Q: What does PET-MAD-S 1.6 (machine-learned potential) give for AgCuAl4 [P4/mcc]?
A: The shear modulus (Hill average) is 13.00 GPa, the Young's modulus (Hill average) is 37.42 GPa, the elastic constant C11 is 141.8 GPa, the elastic constant C12 is 93.74 GPa, the elastic constant C13 is 69.22 GPa and the elastic constant C33 is 176.1 GPa.

Q: What does DFT-r2SCAN give for AlInMgTe₄ [I4̄, #82] (-2% [100] uniaxial strain)?
A: The lowest optical phonon at the zone centre (negative if imaginary) is 55.15 cm⁻¹, the mean electronic relative permittivity is 6.990 and the long-wavelength refractive index (mean over directions) is 2.644.

Q: What does DFT-r2SCAN give for Pt₆BBi₂ [C2/m, #12]?
A: The colour CIELAB (L*) is 82, the colour CIELAB (a*) is -1, the colour CIELAB (b*) is 0.00 and the colour CIELAB (C*) is 1.

Q: What does DFT-r2SCAN give for NiZrSi₂ [Cmcm, #63]?
A: The shear modulus is 79.8 GPa, the Young's modulus is 207 GPa, the Poisson ratio is 0.30, the density is 5.89 g/cm³, the hydrostatic bulk modulus is 169 GPa and the universal anisotropy index is 0.18.

Q: What does DFT-r2SCAN give for Y₃O₃S [R3̄, #148] (evaluated at temperature T = 300 K)?
A: The lattice thermal conductivity (a) is 14 W/(m K), the lattice thermal conductivity (b) is 14 W/(m K) and the lattice thermal conductivity (c) is 8.8 W/(m K).

Task: estimate the mBJ result for Cs₃SeO₄H [P4̄3m, #215].
Answer: hole mass (harmonic mean over directions) 1.058 m_e

Task: estimate the SevenNet-0 (machine-learned potential) result for Y₅Si₂O₁₂ [C2/m, #12] (remark: without LO-TO splitting).
Answer: top optical phonon 688 cm⁻¹

Q: What does r2SCAN+rVV10 give for Tl₂FrCl₃ [I4/mmm, #139]?
A: The energy above hull is 72 meV/atom, the density is 5.61 g/cm³ and the formation energy with spin-orbit coupling is -1.434 eV/atom.

Q: What does DFT-r2SCAN give for Ca₂SiN₂ [Cmce, #64]?
A: The mean Bader charge (Ca) is 1.46 e, the mean Bader charge (Si) is 1.43 e and the mean Bader charge (N) is -2.17 e.

Task: estimate the r2SCAN+rVV10 result for B₆As₂P [Fddd, #70].
Answer: volume 12.3 Å³ per atom

Task: estimate the MACE-MPA-0 (machine-learned potential) result for Rh₃IrP₄S₄ [R3, #146].
Answer: bulk modulus 161 GPa

Task: estimate the DFT-r2SCAN result for a defect pair of arsenic substituting for silicon and germanium substituting for silicon in α-quartz silica [P3₂21, #154].
Answer: metastable transition level above valence band (+1/0) 3.43 eV